First-principles data

Within r2SCAN+rVV10 with HSE06 band edges, the AgInSe₂(103)/AgAlTe₂(103) heterojunction, fit 3 (remark: not checked against measurements) is found to have a ΔE_v (AgInSe₂ relative to AgAlTe₂) of -0.26 eV and a ΔE_c (AgInSe₂ relative to AgAlTe₂) of -1.34 eV.